DFT results

CrAlB [Cmcm] / Meep, on r2SCAN / contrast for dense lines and spaces on the mask: 92.8 % / mask ΔBF between two pitches: 7.7 nm
Sr5Bi3 [P63/mcm] / Meep, on r2SCAN+rVV10 / contrast for dense lines and spaces on the mask: 94.4 % / mask ΔBF between two pitches: 14.2 nm